Calculated properties

Formula & Space group & Functional & Atomic volume [Å³ per atom] \\
\hline
SrAg$_2$In & F-43m & HSE06 & 24.9 \\